[r2SCAN] La3Si5 (Cmcm) (remark: metallic, and in good metals electrons carry most of the heat): B/G = 1.75, longitudinal wave velocity = 5.19 km s⁻¹, shear wave velocity = 2.95 km s⁻¹, Debye sound velocity v_D = 3.28 km s⁻¹, Debye temperature T_D = 346 K, lower limit of lattice thermal conductivity = 0.77 W m-1 K-1
[r2SCAN] Ca2VO3(AsO4) (Cm): wavenumber ν̃ of the most intense IR line = 840 cm⁻¹, absolute infrared intensity of the most intense band = 1846 km/mol, IR intensity summed over all modes = 8513 km/mol, highest infrared-active longitudinal optical mode frequency = 992 cm⁻¹
[r²SCAN+rVV10] PtIrGeSi3 (Cm): volume = 16 Å³ per atom
[r²SCAN+rVV10] AlInP2 (001) [P-4m2] [zincblende (100)]/Ca3Ti2O7 (100) [Cmc2_1]: work of separation = 1.16 J m-2, shortest nearest-neighbor distance across the interface = 2.16 Å, interface dipole (ID) = 1.95 eV
[HSE06] ZnHfN2 (P3m1): volume = 12 Å³ per atom
[r²SCAN+rVV10] Sn6TeSe5 (C2/m): imaginary dielectric function ε_2 (interband only) at 0.5 eV = 18, imaginary dielectric function ε_2 (interband only) at 0.75 eV = 18, imaginary dielectric function ε_2 (interband only) at 1 eV = 25, imaginary dielectric function ε_2 (interband only) at 1.25 eV = 30, imaginary dielectric function ε_2 (interband only) at 1.5 eV = 37, imaginary dielectric function ε_2 (interband only) at 2 eV = 44
[r2SCAN] YMnAlS4 (Imma), calculated at 600 K: intragrain lattice thermal conductivity along a for a grain size of 100 nm = 1.3 W m-1 K-1, phonon thermal conductivity in the b direction inside one 100 nm grain = 1.6 W m-1 K-1, κ_L ∥ c (within one 100 nm grain) = 1.3 W m-1 K-1
[r²SCAN+rVV10] SnTiSiGeO7 (P1) (remark: doubtful): electron band mass = 3.62 m0
[r²SCAN+rVV10] ordered La2Ge0.5Si0.5Se (Imma): formation energy from the elements = -1.6 eV/atom
[B3LYP] YGe3O6H3 (R3m): computed minimum direct band gap = 3.801 eV
[r²SCAN+rVV10] YCo2NiB (P4/mmm), on the lattice of YRh2NiB: total magnetic moment per atom = 0.6 Bohr magnetons per atom
[r2SCAN] TaPt8 (I4/mmm): dip position in the reflection spectrum = 550 nm, reflectivity at the dip = 58 %
[MACE-MPA-0 (machine-learned potential)] RuCoGaGe (F-43m) (remark: without LO-TO splitting): highest-frequency Γ mode without LO–TO splitting = 198 cm⁻¹
[r²SCAN+U] Ba2Cu3O4F2 (I4/mmm): volume = 15 Å³ per atom
[r²SCAN+rVV10] MnH3C7O3 (P-1): Mn 3d orbital occupancy per atom = 5.9, barycentre of the filled part of the Mn 3d band referenced to the valence band edge E_v = -1.51 eV, H 1s orbital occupancy per atom = 0.6, barycentre of the filled part of the H 1s band referenced to the valence band edge E_v = -6.42 eV, C 2p orbital occupancy per atom = 2.5, barycentre of the filled part of the C 2p band referenced to the valence band edge E_v = -5.17 eV
[PBE0] Mg3Sb2 (trimagnesium diantimonide) (P-3m1), [0001] axis strained uniaxially by +0.5%: computed minimum direct band gap = 2.359 eV
[r²SCAN+U] BiFeO3 (bismuth iron oxide) (C2/c): effective hole mass along a direction tilted 8° from the normal to the a–b plane = 1.2 m0, effective mass of holes at 8° to the a-axis = 2.7 m0, hole effective mass along the b axis = 4.2 m0
[r²SCAN+rVV10] Sc2SI2 (R-3m): density of states at the Fermi level with spin-orbit coupling = 0.28 per eV per atom
[r2SCAN] Ba3(CN2)2 (Immm): product of resistivity and electron mean free path along the least favourable axis = 190 ×10⁻¹⁶ Ω m²
[r²SCAN+rVV10] Hf2TeO6 (I4/mmm): total magnetic moment per atom = 0.0 Bohr magnetons per atom
[LDA] B2Cl3I3 (Pm) (remark: doubtful): orientationally averaged effective hole mass (harmonic average) = 1.745 m0
[r2SCAN] cubic barium titanium oxide (211) surface, top layer a half layer of O, then BaTiO, from the bulk band edges: surface electron affinity χ = 3.9 eV [experiment: BaTiO3 (P4mm): surface electron affinity 3.82 eV]
[r2SCAN] rock-salt ScS (Fm-3m), (111) surface, ending in half a plane of S over Sc: WF = 4.6 eV
[TASK] NbMo2Se4Te2 (P3m1): density of electronic states g(E) within roughly 0.2 eV on either side of the Fermi level = 0.434 states/eV per atom
[r²SCAN+U] hübnerite (manganese tungsten oxide), calculated at 600 K: percentage ratio of third-order to harmonic forces under classical thermal sampling = 21, four-phonon share of heat-carrying phonon scattering in per cent = 10, percentage contribution of tunneling to thermal conductivity = 16
[r²SCAN+rVV10] Rb2BaPaS4 (P2/m): electron effective mass along a direction 4° from [101] = 2.2 m0, b-axis electron effective mass = 3.5 m0, electron effective mass along a direction 2° from [10−1] = 6.4 m0
[r2SCAN] La2Y2Pb2C (I4/mmm): computed fundamental gap including spin–orbit effects = 0.00 eV
[HSE06] Rb3TaS4 (I-43m): volume = 34 Å³ per atom
[PBEsol] CuMn2InS4 (I-42m), on the lattice of CuMn2InSe4: maximum spin magnetic moment on a single atom = 4.182 Bohr magnetons
[HSE06] AgAlSeS (Cc): computed band gap = 2.7 eV
[strained cells' stresses (r²SCAN+rVV10)] AgHg2AlTe4 (I-42m), temperature: 300, bands: hse06, carriers: holes, doping: 19: longitudinal modulus M passed to AMSET = 66 GPa
[r2SCAN] Ca2YZn (P4mm): bulk modulus B = 30 GPa